Computed values

According to DFT (r2SCAN), tetragonal Ta4Nb4Pt (space group I4/mmm, #139) has a Ta-5d N(EF) per eV per Ta atom of 0.62, a Nb-4d N(EF) per eV per Nb atom of 0.70 and a Pt-5d N(EF) per eV per Pt atom of 0.15. At the DFT (r2SCAN) level, C14 ScRu2 shows a Sc-3d N(EF) per eV per Sc atom of 0.43 and a Ru-4d N(EF) per eV per Ru atom of 1.18. At the DFT (r2SCAN) level, tetragonal TbCo4B4 (space group P42/nmc, #137) shows a Tb-5d N(EF) per eV per Tb atom of 0.29, a Co-3d N(EF) per eV per Co atom of 0.55 and a B-2p N(EF) per eV per B atom of 0.17. According to DFT (r2SCAN), orthorhombic Mg6Rh5Ir (space group Immm, #71) has a Rh-4d N(EF) per eV per Rh atom of 0.63 and an Ir-5d N(EF) per eV per Ir atom of 0.71.